Computed values

Rb2ZrCl2I4 [C2/m]; DFT (r2SCAN); shortest nearest-neighbor distance 2.445 Å